Calculated properties

compound & symmetry & method & remark & result \\
\hline
Lu3Pt4 & R-3 & r2SCAN & - & unit cell volume (hexagonal axes, Z = 6) 810.6 Å³ \\
CrRu2Ni9 & P4/mmm & HSE06 & - & unit cell volume (12 atoms) 143.0 Å³ \\
LiAgNiF4 & P4122 & PBE+U & - & unit cell volume 369.6 Å³; number of atoms in the cell 28 \\
Ag3Cl2 & F-43m & HSE06 & - & unit cell volume (40 atoms) 1067 Å³; volume per atom 26.67 Å³ \\
Hg3TeSe2 & Cmc21 & Stillinger-Weber (force field) & - & unit cell volume (24 atoms) 717.3 Å³ \\
TaNbN & P3m1 & PET-OMat-S (machine-learned potential) & - & unit cell volume (Z = 1) 41.19 Å³ \\
WRu & Cmmm & r2SCAN-L & - & unit cell volume 120.2 Å³; number of atoms in the cell 8; volume per atom 15.03 Å³ \\
HgYAuGa & F-43m & r2SCAN & - & unit cell volume 330.7 Å³; number of formula units Z 4; volume per atom 20.67 Å³ \\
MgZnCdSe2Te & Cmc21 & r2SCAN & - & unit cell volume 668.0 Å³; number of formula units Z 4; volume per atom 27.83 Å³ \\
In2GaN3 & Imm2 & PBEsol & - & unit cell volume (Z = 2) 168.0 Å³ \\
Ce2NiGa12 & P4/nbm & r2SCAN & - & unit cell volume (Z = 2) 557.1 Å³ \\
CsBaI3 & Pnma & PET-MAD-S 1.6 (machine-learned potential) & doubtful: a label or description may not fit the structure that was computed & unit cell volume (20 atoms) 1006 Å³ \\